DFT results

AlCrO2Cl2 (Pmm2) by r2SCAN+D3(BJ) => ΔEf -2.3 eV atom⁻¹